Simulation summary

PBEsol run on InGaN₂ (R-3m, rhombohedral), +3% uniaxial strain along [0001] finished: elastic constant C33 = 397.2 GPa, elastic constant C44 = 91.09 GPa, energy relative to the unstrained cell = 11.04 meV/atom, uniaxial stress, positive in tension = 11.25 GPa, Poisson's ratio (Hill average) = 0.297, longitudinal speed of sound in a polycrystal = 6.136 km/s
LDA run on KYO₂ (R-3m, rhombohedral) finished: elastic constant C33 = 158.9 GPa, elastic constant C44 = 41.91 GPa, Poisson's ratio (Hill average) = 0.249, longitudinal speed of sound in a polycrystal = 6.352 km/s, transverse speed of sound in a polycrystal = 3.674 km/s, elastic Debye temperature = 491.5 K